{"compound": "LaYMgGa", "space_group": "P4mm, No. 99", "method": "r2SCAN", "cell volume V [Å³]": 108.0, "number of formula units Z": 1}
{"compound": "Cd4Hg2Se2TeS3", "space_group": "C2", "method": "r2SCAN+rVV10", "cell volume V [Å³]": 666.2, "number of formula units Z": 2}
{"compound": "NaTl-type LiCd", "method": "PET-OMAD-S (machine-learned potential)", "cell volume V (Z = 8) [Å³]": 287.5}
{"compound": "ZrAl2", "space_group": "Fd-3m, No. 227", "method": "r2SCAN", "cell volume V [Å³]": 421.8, "number of formula units Z": 8, "volume per atom [Å³]": 17.58}
{"compound": "Zn4CdS3Te2", "space_group": "P1, No. 1", "method": "Stillinger-Weber (force field)", "cell volume V [Å³]": 241.7, "number of formula units Z": 1}
{"compound": "TaTiCSi", "space_group": "R3m, No. 160", "method": "PET-OMAD-S (machine-learned potential)", "cell volume V (hexagonal axes) [Å³]": 158.5, "number of formula units Z": 3}
{"compound": "Ba3Au2Hg2As4", "space_group": "P-3m1, No. 164", "method": "revPBE0", "cell volume V (Z = 1) [Å³]": 309.4, "volume per atom [Å³]": 28.12}
{"compound": "Sc4BiSb3", "space_group": "Pm-3m", "method": "r2SCAN+rVV10", "cell volume V (8 atoms) [Å³]": 204.5}
{"compound": "RaTe3", "space_group": "P-42_1m, No. 113", "method": "PBEsol+SOC", "cell volume V (Z = 2) [Å³]": 275.8}
{"compound": "Li8Ba2Cd9", "space_group": "R-3m", "method": "r2SCAN", "cell volume V (hexagonal axes, 57 atoms) [Å³]": 1352, "volume per atom [Å³]": 23.72}
{"compound": "BaMgAg", "space_group": "P4/nmm, No. 129", "method": "PBEsol", "cell volume V (Z = 2) [Å³]": 181.2}
{"compound": "In5NP2Sb2", "space_group": "R3m, No. 160", "method": "PBEsol", "cell volume V (hexagonal axes) [Å³]": 798.6, "number of atoms in the cell": 30}
{"compound": "MoRh8", "space_group": "I4/mmm, No. 139", "method": "r2SCAN", "cell volume V (18 atoms) [Å³]": 249.7}
{"compound": "Zn4Pd6SnPb", "space_group": "C2/m, No. 12", "method": "PBEsol", "cell volume V [Å³]": 369.2, "number of atoms in the cell": 24}
{"compound": "alpha-WB", "space_group": "I4_1/amd, No. 141", "method": "HSE06", "cell volume V [Å³]": 164.3, "number of formula units Z": 8}
{"compound": "MgZn2WAs4", "space_group": "I-42m, No. 121", "method": "MACE-MPA-0 (machine-learned potential)", "cell volume V (Z = 2) [Å³]": 391.5}